When MgB12C2 (101) [Imma, #74] (MgC2-terminated, with 4 B beneath, from the bulk band edges) is calculated with DFT-r2SCAN, the conduction band minimum below the vacuum level is 1.61 eV.

We ran DFT-HSE06 on the (10-14) surface of Zn2P2Se6 [R-3] (ending in Se (out of ZnSe2) over ZnSe (out of ZnSe2) and P, from the bulk band edges) and found that its conduction band minimum below the vacuum level is 3.94 eV.

When the (100) surface of C2H10AlB5N2O10 [Pc] (ending in H over OH2, from the bulk band edges) is calculated with r2SCAN+rVV10, the conduction band minimum below the vacuum level is 0.58 eV.

When CsNiI3 (10-11) [P6_3/mmc, #194] (terminated by Cs (out of CsI), with 2 I, Ni, 2 I, CsI and Ni beneath, from the bulk band edges) is calculated with DFT-HSE06, the conduction band minimum below the vacuum level is 2.59 eV.